[r2SCAN] HgAu2O4 (I41/a): magnetic moment = 0.00 μB per formula unit
[r2SCAN+U] rhombohedral WScRa2O6 (R-3m, no. 166): net moment per formula unit = 0.00 μB
[r2SCAN] SrSiAs2 (I-42d): magnetic moment = 0.00 μB per formula unit
[PBE] cubic Ir2Tm (Fd-3m, no. 227) (remark: 4f moments left out): total magnetic moment = 0.00 μB/formula unit